Calculated properties

La23ZrAl72 in P-6m2, No. 187 | r2SCAN | magnetic moment per formula unit: 0.00 μB
CuCd(SeO3)2 in P2_1/c, No. 14 | RPBE (remark: it relaxed far from the starting structure; in its own antiferromagnetic order) | magnetic moment per formula unit: 0.00 μB